Computed values

1. MgCdPb2Sb4 (space group I-4, #82): DFT (LDA) volume 34 Å³ per atom
2. Ba2LaOsO6 (space group Fm-3m, #225): DFT (r2SCAN) electron density of states mass 1.5 m_e, effective density of conduction states at 300 K 4.8e+19 per cm³, distance to the next conduction band of its spin 0.58 eV, hole mass 2.0 m_e, hole density of states mass 3.0 m_e, effective density of valence states at 300 K 1.3e+20 per cm³
3. antiperovskite Mg3NBi: DFT (r2SCAN) volume 17 Å³ per atom
4. TeSeO4 (space group Cc, #9), v_{O}, Wyckoff position 4a (0.5, 0.25, 0.82): hybrid DFT (HSE06) transition level above valence band (+2/+1) 1.62 eV, transition level below conduction band (+2/+1) 2.57 eV, transition level above valence band (+1/0) 1.76 eV, transition level below conduction band (+1/0) 2.43 eV, transition level above valence band (0/-1) 3.11 eV, transition level below conduction band (0/-1) 1.08 eV
5. C14H26CoO6 (space group P-1, #2): r²SCAN+rVV10 elastic constant (C45) 2.5 GPa, elastic constant (C46) 1.5 GPa, elastic constant (C56) 3.8 GPa
6. BaAu2SnSe3S (space group P1), electrons: HSE06 + SOC Seebeck coefficient at 600 K (doping 1e+18 per cm³) -527 μV/K, Seebeck coefficient at 600 K (doping 1e+19 per cm³) -335 μV/K, Seebeck coefficient at 600 K (doping 1e+20 per cm³) -179 μV/K, Seebeck coefficient at 600 K (doping 1e+21 per cm³) -82 μV/K
7. Sr4Pt2Ga3 (space group C2/m, #12): DFT (r2SCAN) (remark: metallic, and in good metals electrons carry most of the heat) bulk over shear modulus 2.06, longitudinal sound speed 3.25 km/s, transverse sound speed 1.77 km/s, mean sound speed 1.97 km/s, Debye temperature 195 K, minimum lattice thermal conductivity 0.42 W/(m K)
8. Cu5In (space group Cmmm): DFT (r2SCAN) electrons per atom (filled shells, Cu 3d) 9.8, band centre from the Fermi level (filled shells, Cu 3d) -3.14 eV, electrons per atom (filled shells, In 5s) 1.3, band centre from the Fermi level (filled shells, In 5s) -6.50 eV, electrons per atom (filled shells, In 5p) 2.8, band centre from the Fermi level (filled shells, In 5p) -4.00 eV
9. BaAu5 (space group P6/mmm, #191): DFT (r2SCAN) field gradient Vzz (Ba) 11.8 ×10²¹ V/m², field gradient's asymmetry (Ba) 0.00, quadrupole coupling size (Ba) 67.3 MHz, highest NQR line (Ba) 33.7 MHz
10. Sr3In2Si4 (space group C2/m): DFT (r2SCAN) permittivity at 633 nm (ε1) 13, permittivity at 633 nm (ε2) 18
11. SrGeF6 (space group R-3): BSE on r²SCAN linear dichroism of the F K edge 0.10 Mb, depth of the F K edge's first peak under the conduction band by the Bethe-Salpeter equation 3.6 eV
12. La2CoAlO6 (space group R-3, #148), temperature: 600 K: r²SCAN+U lattice thermal conductivity 2.8 W/(m K), isotopically pure lattice thermal conductivity 2.8 W/(m K), lattice thermal conductivity in 100 nm grains 2.7 W/(m K), lattice thermal diffusivity 0.80 mm²/s, isochoric heat capacity 3.52 MJ/(m³ K), heat capacity weighted anharmonic linewidth percent of frequency 5.1
13. RaSrO4 (space group C2/m, #12), at 12 GPa: HSE06+BSE binding energy of the lowest direct exciton 1.504 eV, refractive index at 589 nm with excitons 1.896
14. hafnium silicon lutetium aluminum oxide glass (Si/(Hf+Si+Lu+Al) = 0.23, Lu/(Hf+Si+Lu+Al) = 0.14, Al/(Hf+Si+Lu+Al) = 0.13): r²SCAN+rVV10 (remark: a learned potential made the glass) Cahill-Pohl minimum thermal conductivity at 300 K 0.92 W/(m K), Cahill-Pohl minimum thermal conductivity at high temperature 1.0 W/(m K), longitudinal speed of sound 4.73 km/s, transverse speed of sound 2.58 km/s
15. Ni3Zn2 (space group R-3m, #166): DFT (r2SCAN) wavelength (dip in reflectance) 400 nm, reflectance (dip in reflectance) 38 %
16. LuMgNO (space group P4/mmm, #123), +2% (110) biaxial strain: DFT (r2SCAN) (remark: doubtful) mean electronic relative permittivity 5.808, long-wavelength refractive index (mean over directions) 2.410
17. B4N2AsP (space group Pm, #6), at 4.5 GPa: HSE12s (remark: doubtful) calculated smallest direct gap 0.968 eV
18. Tl2MoO2F4 (space group Ama2): r²SCAN + SOC valence spin splitting 0.00 meV, conduction spin splitting 0.00 meV
19. BaHfF6 (barium hexafluorohafnate) (space group R-3m, #166): r²SCAN shifted to the HSE06 gap onset of direct absorption at 1 per μm 9.74 eV, calculated onset above band gap 0.44 eV, onset of direct absorption at 10 per μm 9.88 eV, direct absorption at 589 nm 0.00 per μm, efficiency of an ideal solar cell 0.5 μm thick by direct absorption 0.0 %
20. Ca2Cu3Ga (space group R-3m, #166): hybrid DFT (HSE06) calculated band gap 0.0 eV
21. CsLiHg2Br6 (space group R-3, #148): r²SCAN+rVV10 formation energy -1.1 eV per atom
22. InNbO4(010) (P2/c)/AlN(11-20) (P6_3mc) stack: r²SCAN+rVV10 with HSE06 band edges valence offset (film less substrate) -0.98 eV, conduction offset (film less substrate) -1.75 eV
23. Hf(10-10) (P6_3/mmc)/HfC(100) (Fm-3m) interface: r²SCAN+rVV10 work of separation 3.45 J/m², shortest distance across 2.25 Å, contact potential -0.171 eV
24. WH (space group P63/mmc): DFT (r2SCAN) states at Fermi level with spin-orbit coupling 0.26 per eV per atom, cohesive energy with spin-orbit coupling 4.77 eV/atom